## Ba₃PtSn (Pnma)
DFT (r2SCAN) results
density: 5.73 g/cc
formation energy with respect to competing phases: 34 meV/atom
atomisation energy per atom: 3.79 eV/atom

## Mn₅O₈ (C2/m)
DFT (r2SCAN) results
density: 5.00 g/cc
atomisation energy per atom: 5.06 eV/atom
experimental value: density 4.85 g/cm³ (monoclinic, 293 K)

## SnCl2 (R-3)
r2SCAN+rVV10 results
density: 2.88 g/cc
formation energy with respect to competing phases: 64 meV/atom
atomisation energy per atom: 3.18 eV/atom
experimental value: SnCl2 (Pnma): cohesive energy 870.6 kJ/mol (atomisation enthalpy at 298 K); SnCl2 (orthorhombic, Pnma): density 3.95 g/cm³ (298 K)

## β-SbBr₃
r2SCAN+rVV10 results
density: 4.52 g/cc
atomisation energy per atom: 2.47 eV/atom
experimental value: SbBr3 (phase not stated): density 4.35 g/cm³ (298 K), cohesive energy 2.25 eV per atom (heats of formation)

## Ag₂InGe (P4/mmm)
DFT (r2SCAN) results
density: 8.732 g/cc
mean nearest-neighbour (NN) spacing: 2.970 Å
unit-cell edge length a: 4.200 Å
c-axis lattice parameter: 4.347 Å
mean bond length between the Ge site and its 12 nearest neighbours: 3.005 Å

## C₂O₂N₂S₂ (C2/c)
r2SCAN+D4 results
density: 2.24 g/cc
formation energy with respect to competing phases: 368 meV/atom

## CeNi₄Cu (P6̄m2)
DFT (r2SCAN) results
density: 8.91 g/cc
formation energy with respect to competing phases: 23 meV/atom
atomisation energy per atom: 4.66 eV/atom
density of states at the Fermi level: 1.04 per eV per atom

## AcBiO₂Te (I4mm)
r2SCAN+rVV10 results
density: 8.96 g/cc
formation energy with respect to competing phases: 40 meV/atom
atomisation energy per atom: 5.06 eV/atom

## Sr₃Co₂O₅Cl₂ (Fmmm)
r2SCAN+U results
density: 4.80 g/cc
formation energy with respect to competing phases: 16 meV/atom

## LiYPtSn (F4̄3m)
DFT (PBE) results
density: 8.89 g/cc
formation energy with respect to competing phases: -29 meV/atom
atomisation energy per atom: 4.54 eV/atom

## LiTiVO4 (Imma)
r2SCAN+U results
density: 3.83 g/cc
formation energy with respect to competing phases: -5 meV/atom

## La3Ta2N6 (C2/m)
DFT (r2SCAN) results
density: 8.49 g/cc
formation energy with respect to competing phases: 439 meV/atom
atomisation energy per atom: 6.33 eV/atom
density of states at the Fermi level: 0.18 per eV per atom

## Cs5PdP2 (Cmcm)
DFT (r2SCAN) results
density: 2.85 g/cc
formation energy with respect to competing phases: 54 meV/atom
atomisation energy per atom: 2.14 eV/atom
density of states at the Fermi level: 0.66 per eV per atom

## IrPt₂B₂ (P6₃/mmc)
DFT (r2SCAN) results
density: 16.59 g/cc
formation energy with respect to competing phases: 68 meV/atom
atomisation energy per atom: 6.38 eV/atom
density of states at the Fermi level: 0.29 per eV per atom

## Ni₃S₂ (Ia3̄d)
DFT (r2SCAN) results
density: 6.01 g/cc
formation energy with respect to competing phases: 199 meV/atom
atomisation energy per atom: 4.21 eV/atom
density of states at the Fermi level: 0.84 per eV per atom
experimental value: Ni3S2 (R32): cohesive energy 4.3 eV per atom; Ni3S2 (heazlewoodite, R32): density 5.82 g/cm³ (directly measured, natural mineral)

## Ag2Se (P21/c)
DFT (r2SCAN) results
density: 8.01 g/cc
formation energy with respect to competing phases: 13 meV/atom
atomisation energy per atom: 2.87 eV/atom
density of states at the Fermi level: 0.01 per eV per atom
experimental value: Ag2Se (P212121): density 8 g/cm³, cohesive energy 2.91 eV per atom (heats of formation)

## SrCoN (Cmcm)
DFT (r2SCAN) results
density: 4.74 g/cc
formation energy with respect to competing phases: 23 meV/atom
atomisation energy per atom: 4.33 eV/atom
density of states at the Fermi level: 0.23 per eV per atom

## UMnAsN (P4/nmm)
r2SCAN+rVV10 results
density: 9.43 g/cc
formation energy with respect to competing phases: -58 meV/atom
atomisation energy per atom: 5.52 eV/atom
density of states at the Fermi level: 0.47 per eV per atom

## NiAs-type MgTe
r2SCAN+rVV10 results
density: 4.85 g/cc
formation energy with respect to competing phases: 23 meV/atom
atomisation energy per atom: 3.17 eV/atom
experimental value: MgTe (phase not stated): cohesive energy 132 kcal/mol (four-coordinate structure); MgTe (wurtzite, P63mc): density 3.86 g/cm³ (calculated density)

## C15 YRh₂
DFT (r2SCAN) results
density: 9.28 g/cc
formation energy with respect to competing phases: -84 meV/atom
atomisation energy per atom: 5.77 eV/atom
density of states at the Fermi level: 0.48 per eV per atom

## V₂OF₅ (C2)
r2SCAN+U results
density: 2.63 g/cc
formation energy with respect to competing phases: 22 meV/atom

## Sr₅In₄N₂ (Immm)
r2SCAN+rVV10 results
density: 5.29 g/cc
formation energy with respect to competing phases: 21 meV/atom
atomisation energy per atom: 3.38 eV/atom
density of states at the Fermi level: 0.23 per eV per atom

## Y₂NbRu₃ (Cmmm)
DFT (r2SCAN) results
density: 8.70 g/cc
formation energy with respect to competing phases: 0 meV/atom
atomisation energy per atom: 5.95 eV/atom
density of states at the Fermi level: 0.30 per eV per atom

## YMn₃B₂ (P6/mmm)
DFT (r2SCAN) results
density: 6.21 g/cc
atomisation energy per atom: 4.68 eV/atom
density of states at the Fermi level: 0.576 per eV per atom

## YHfPt2 (Pmmn)
r2SCAN+rVV10 results
density: 13.58 g/cc
formation energy with respect to competing phases: 48 meV/atom
atomisation energy per atom: 7.04 eV/atom
density of states at the Fermi level: 0.61 per eV per atom

## MgF₂ (R3̄)
r2SCAN+U results
density: 1.96 g/cc
experimental value: MgF2 (sellaite, P42/mnm): density 3.1 g/cm³

## PtGeSe (Pca2₁)
DFT (r2SCAN) results
density: 10.33 g/cc
formation energy with respect to competing phases: -187 meV/atom
atomisation energy per atom: 4.65 eV/atom
experimental value: density 10.57 g/cm³ (X-ray density)

## Ca2CoFeO6 (R-3)
r2SCAN+U results
density: 4.57 g/cc
formation energy with respect to competing phases: 67 meV/atom

## NaMgSn (P6₃/mmc)
r2SCAN+rVV10 results
density: 3.73 g/cc
formation energy with respect to competing phases: 63 meV/atom
atomisation energy per atom: 2.35 eV/atom
density of states at the Fermi level: 0.38 per eV per atom

## CsLuF₄ (Cmcm)
DFT (r2SCAN) results
density: 4.99 g/cc
atomisation energy per atom: 5.33 eV/atom

## SrBiCuTe₃ (Cmcm)
r2SCAN+rVV10 results
density: 6.84 g/cc
atomisation energy per atom: 3.44 eV/atom

## Th₂W₂Fe₁₅ (R3̄m)
DFT (r2SCAN) results
density: 10.12 g/cc
formation energy with respect to competing phases: 63 meV/atom
atomisation energy per atom: 5.08 eV/atom
density of states at the Fermi level: 0.75 per eV per atom